A fluorine substitutional on selenium in Mg3Te2Se (Cc, #9) (growth conditions most conducive to defect formation) was studied in r2SCAN+rVV10 with HSE06 band edges, where its defect formation energy of the +1 charge state for EF at the valence band edge equals -0.25 eV, its defect formation energy of the 0 charge state for EF at the valence band edge equals 2.07 eV and its defect formation energy of the -1 charge state for EF at the valence band edge equals 4.61 eV.
Within r2SCAN+rVV10 with HSE06 band edges, Re on W's site in WMoSe4 (P-6m2) (in the growth that favours it most) is found to have a defect formation energy of the +1 charge state for EF at the valence band edge of -0.08 eV, a defect formation energy of the 0 charge state for EF at the valence band edge of 0.98 eV and a defect formation energy of the -1 charge state for EF at the valence band edge of 2.78 eV.
Within r2SCAN with HSE06 band edges, a silicon substitutional on phosphorus in wurtzite gallium(III) phosphide (growth conditions most conducive to defect formation) is found to have a defect formation energy of the 0 charge state for EF at the valence band edge of 1.36 eV and a defect formation energy of the -1 charge state for EF at the valence band edge of 1.42 eV.
Within r2SCAN with HSE06 band edges, F vacancy in BaSiF6 (R-3m) (in the growth that favours it most) is found to have a defect formation energy of the +1 charge state for EF at the valence band edge of -4.63 eV, a defect formation energy of the 0 charge state for EF at the valence band edge of 2.04 eV and a defect formation energy of the -1 charge state for EF at the valence band edge of 9.51 eV.
Within r2SCAN with HSE06 band edges, a tungsten substitutional on vanadium in Ba3(VO)2(PO4)4 (P-1, #2) (in equilibrium with the competing phases the host would decompose into) (remark: further charges may be stable) is found to have a defect formation energy of the +1 charge state for EF at the valence band edge of -1.92 eV.
Within r2SCAN with HSE06 band edges, an erbium substitutional on barium in Ruddlesden–Popper Ba3Zr2O7 (4e site, x = 0, y = 0, z = 0.19, in the growth limit that most favours the defect) is found to have a defect formation energy of the +1 charge state for EF at the valence band edge of -2.20 eV and a defect formation energy of the 0 charge state for EF at the valence band edge of 2.48 eV.
Within r2SCAN with HSE06 band edges, the fluorine vacancy in Na5Pr4Si4O16F (I-4, #82) (growth conditions most conducive to defect formation) is found to have a defect formation energy of the +1 charge state for EF at the valence band edge of -4.36 eV, a defect formation energy of the 0 charge state for EF at the valence band edge of 0.54 eV and a defect formation energy of the -1 charge state for EF at the valence band edge of 6.22 eV.
Within r2SCAN+rVV10 with HSE06 band edges, interstitial H in tetradymite-type Sb2Te2Se (R-3m) (in the growth that favours it most) is found to have a defect formation energy of the +1 charge state for EF at the valence band edge of 1.56 eV, a defect formation energy of the 0 charge state for EF at the valence band edge of 1.91 eV and a defect formation energy of the -1 charge state for EF at the valence band edge of 2.33 eV.
Within r2SCAN+rVV10 with HSE06 band edges, a phosphorus substitutional on arsenic in Ba3As14 (P2_1/c, #14) (4e site, x = 0.34, y = 0.72, z = 0.72, in the growth limit that most favours the defect) (remark: further charges may be stable) is found to have a defect formation energy of the +2 charge state for EF at the valence band edge of 0.21 eV and a defect formation energy of the 0 charge state for EF at the valence band edge of 0.05 eV.
The sulfur vacancy in Ag2HgSiSe2S2 (Fmm2, #42) (growth conditions most conducive to defect formation) was studied in r2SCAN with HSE06 band edges (remark: further charges may be stable), where its defect formation energy of the +2 charge state for EF at the valence band edge equals 0.69 eV, its defect formation energy of the +1 charge state for EF at the valence band edge equals 1.64 eV and its defect formation energy of the 0 charge state for EF at the valence band edge equals 1.52 eV.
Within r2SCAN+rVV10 with HSE06 band edges, the tin vacancy in AgCuZnSnTe4 (I-4, #82) (growth conditions most conducive to defect formation) is found to have a defect formation energy of the +2 charge state for EF at the valence band edge of 2.02 eV and a defect formation energy of the +1 charge state for EF at the valence band edge of 2.10 eV.
Within r2SCAN+rVV10 with HSE06 band edges, a chromium substitutional on palladium in PdGeO4 (C2/m, #12) (in equilibrium with the competing phases the host would decompose into) is found to have a defect formation energy of the +2 charge state for EF at the valence band edge of -0.01 eV, a defect formation energy of the +1 charge state for EF at the valence band edge of 0.21 eV, a defect formation energy of the 0 charge state for EF at the valence band edge of 1.00 eV and a defect formation energy of the -1 charge state for EF at the valence band edge of 3.08 eV.
An oxygen interstitial in YSc3O6 (Ia-3, #206) (growth conditions most conducive to defect formation) was studied in r2SCAN with HSE06 band edges, where its defect formation energy of the +1 charge state for EF at the valence band edge equals 1.61 eV, its defect formation energy of the 0 charge state for EF at the valence band edge equals 2.52 eV, its defect formation energy of the -1 charge state for EF at the valence band edge equals 4.63 eV and its defect formation energy of the -2 charge state for EF at the valence band edge equals 6.15 eV.
La vacancy in orthorhombic LaScO3 (Pnma) (in the growth that favours it most) was studied in r2SCAN with HSE06 band edges, where its defect formation energy of the -3 charge state for EF at the valence band edge equals 8.67 eV.
A carbon substitutional on nitrogen in Zr2ON2 (P1, #1) (Wyckoff 1a (0.98, 1.0, 0.74), at the chemical potential limit that most favors the defect) was studied in r2SCAN with HSE06 band edges, where its defect formation energy of the +3 charge state for EF at the valence band edge equals -0.35 eV, its defect formation energy of the +2 charge state for EF at the valence band edge equals 0.77 eV, its defect formation energy of the 0 charge state for EF at the valence band edge equals 3.15 eV and its defect formation energy of the -1 charge state for EF at the valence band edge equals 4.21 eV.
A phosphorus substitutional on silicon in Ca5Si2N6 (C2/m, #12) (most favourable growth environment for this defect, position 4i, (x, y, z) = (0.35, 0, 0.93)) was studied in r2SCAN with HSE06 band edges (remark: further charges may be stable), where its defect formation energy of the +1 charge state for EF at the valence band edge equals -1.56 eV and its defect formation energy of the -1 charge state for EF at the valence band edge equals 3.85 eV.
Interstitial As in chalcopyrite ZnGeAs2 (I-42d) (in the growth that favours it most) was studied in r2SCAN with HSE06 band edges, where its defect formation energy of the +3 charge state for EF at the valence band edge equals 3.29 eV, its defect formation energy of the +2 charge state for EF at the valence band edge equals 3.00 eV, its defect formation energy of the +1 charge state for EF at the valence band edge equals 2.71 eV, its defect formation energy of the 0 charge state for EF at the valence band edge equals 3.21 eV, its defect formation energy of the -1 charge state for EF at the valence band edge equals 3.90 eV and its defect formation energy of the -2 charge state for EF at the valence band edge equals 5.85 eV.
A carbon substitutional on phosphorus in triclinic ruthenium tetraphosphide (most favourable growth environment for this defect, position 2i, (x, y, z) = (0.27, 0.43, 0.45)) was studied in r2SCAN with HSE06 band edges (remark: further charges may be stable), where its defect formation energy of the +1 charge state for EF at the valence band edge equals 1.57 eV, its defect formation energy of the 0 charge state for EF at the valence band edge equals 2.43 eV and its defect formation energy of the -1 charge state for EF at the valence band edge equals 3.26 eV.
A praseodymium substitutional on calcium in Ca3Al2Si3O12 garnet (growth conditions most conducive to defect formation) was studied in r2SCAN with HSE06 band edges, where its defect formation energy of the +1 charge state for EF at the valence band edge equals -3.79 eV, its defect formation energy of the 0 charge state for EF at the valence band edge equals 2.01 eV and its defect formation energy of the -1 charge state for EF at the valence band edge equals 8.99 eV.
Within r2SCAN+rVV10 with HSE06 band edges, the carbon vacancy in C14H10N6S4Zn (P2_12_12, #18) (Wyckoff position 4c at (0.1, 0.3, 0.12), chemical potentials set by the host's decomposition phases) (remark: further charges may be stable) is found to have a defect formation energy of the +1 charge state for EF at the valence band edge of 0.05 eV, a defect formation energy of the 0 charge state for EF at the valence band edge of 0.53 eV and a defect formation energy of the -2 charge state for EF at the valence band edge of 6.23 eV.
An iron substitutional on magnesium in MgSiAsP (I2_12_12_1, #24) (growth conditions most conducive to defect formation) was studied in r2SCAN with HSE06 band edges, where its defect formation energy of the +2 charge state for EF at the valence band edge equals 1.15 eV, its defect formation energy of the +1 charge state for EF at the valence band edge equals 0.67 eV, its defect formation energy of the 0 charge state for EF at the valence band edge equals 1.12 eV, its defect formation energy of the -1 charge state for EF at the valence band edge equals 2.79 eV and its defect formation energy of the -2 charge state for EF at the valence band edge equals 5.60 eV.
The indium vacancy in rhombohedral indium(III) oxide (growth conditions most conducive to defect formation) was studied in r2SCAN with HSE06 band edges (remark: further charges may be stable), where its defect formation energy of the +3 charge state for EF at the valence band edge equals 2.70 eV, its defect formation energy of the +2 charge state for EF at the valence band edge equals 3.20 eV, its defect formation energy of the +1 charge state for EF at the valence band edge equals 4.42 eV, its defect formation energy of the 0 charge state for EF at the valence band edge equals 6.38 eV, its defect formation energy of the -1 charge state for EF at the valence band edge equals 8.00 eV and its defect formation energy of the -3 charge state for EF at the valence band edge equals 11.73 eV.
Within r2SCAN with HSE06 band edges, a hydrogen interstitial defect in brannerite-type cadmium metavanadate (C2/m, #12) (growth conditions most conducive to defect formation) is found to have a defect formation energy of the +1 charge state for EF at the valence band edge of -2.16 eV and a defect formation energy of the 0 charge state for EF at the valence band edge of 0.28 eV.
A holmium substitutional on potassium in K3(CO3)F (R-3c, #167) (growth conditions most conducive to defect formation) was studied in r2SCAN with HSE06 band edges, where its defect formation energy of the +2 charge state for EF at the valence band edge equals -3.83 eV and its defect formation energy of the 0 charge state for EF at the valence band edge equals 4.43 eV.
Within r2SCAN with HSE06 band edges, the oxygen vacancy in cubic double perovskite Ba2CaMoO6 (growth conditions most conducive to defect formation) (remark: further charges may be stable; The perfect crystal gains by a distortion that a defect or a carrier set off in another calculation, so it is probably unstable at 0 K, and these numbers are for the undistorted form) is found to have a defect formation energy of the +2 charge state for EF at the valence band edge of -5.53 eV and a defect formation energy of the +1 charge state for EF at the valence band edge of -2.90 eV.
Within r2SCAN+rVV10 with HSE06 band edges, a niobium substitutional on hafnium in Hf2TeS6 (C2/m, #12) (growth conditions most conducive to defect formation) (remark: further charges may be stable) is found to have a defect formation energy of the +1 charge state for EF at the valence band edge of -0.21 eV, a defect formation energy of the 0 charge state for EF at the valence band edge of 0.84 eV and a defect formation energy of the -1 charge state for EF at the valence band edge of 2.17 eV.
Within r2SCAN with HSE06 band edges, a palladium interstitial defect in monoclinic hafnia (growth conditions most conducive to defect formation) is found to have a defect formation energy of the +4 charge state for EF at the valence band edge of -1.81 eV, a defect formation energy of the +3 charge state for EF at the valence band edge of -1.98 eV, a defect formation energy of the +2 charge state for EF at the valence band edge of -1.62 eV, a defect formation energy of the +1 charge state for EF at the valence band edge of 1.31 eV, a defect formation energy of the 0 charge state for EF at the valence band edge of 4.35 eV and a defect formation energy of the -1 charge state for EF at the valence band edge of 9.41 eV.
An iron substitutional on zinc in ordered Cd0.5Zn0.5O (Pna2_1, #33) (growth conditions most conducive to defect formation) was studied in r2SCAN with HSE06 band edges (remark: further charges may be stable; Its formation energy is below zero at every Fermi level, so either the crystal takes up this defect in bulk, or a competing phase that would limit it isn't listed), where its defect formation energy of the +1 charge state for EF at the valence band edge equals -2.17 eV.
An oxygen interstitial in Na2BeB2O5 (C2/c, #15) (growth conditions most conducive to defect formation) was studied in r2SCAN with HSE06 band edges, where its defect formation energy of the +1 charge state for EF at the valence band edge equals 2.17 eV, its defect formation energy of the 0 charge state for EF at the valence band edge equals 2.55 eV, its defect formation energy of the -1 charge state for EF at the valence band edge equals 5.54 eV and its defect formation energy of the -2 charge state for EF at the valence band edge equals 8.97 eV.
A nitrogen interstitial in CaCuN (P4_2/mmc, #131) (growth conditions most conducive to defect formation) was studied in r2SCAN with HSE06 band edges (remark: further charges may be stable), where its defect formation energy of the 0 charge state for EF at the valence band edge equals 3.44 eV, its defect formation energy of the -1 charge state for EF at the valence band edge equals 4.13 eV, its defect formation energy of the -2 charge state for EF at the valence band edge equals 5.75 eV and its defect formation energy of the -3 charge state for EF at the valence band edge equals 7.88 eV.
A chlorine interstitial in matlockite-type neodymium oxychloride (growth conditions most conducive to defect formation) was studied in r2SCAN with HSE06 band edges, where its defect formation energy of the +1 charge state for EF at the valence band edge equals 2.65 eV, its defect formation energy of the 0 charge state for EF at the valence band edge equals 4.46 eV and its defect formation energy of the -1 charge state for EF at the valence band edge equals 5.83 eV.
Within r2SCAN+rVV10 with HSE06 band edges, a sulfur interstitial in bismuthinite (bismuth(III) sulfide) (Pnma, #62) (growth conditions most conducive to defect formation) is found to have a defect formation energy of the +4 charge state for EF at the valence band edge of -1.98 eV, a defect formation energy of the +3 charge state for EF at the valence band edge of -0.99 eV, a defect formation energy of the +2 charge state for EF at the valence band edge of -0.71 eV, a defect formation energy of the +1 charge state for EF at the valence band edge of 0.35 eV, a defect formation energy of the 0 charge state for EF at the valence band edge of 0.99 eV and a defect formation energy of the -1 charge state for EF at the valence band edge of 3.33 eV.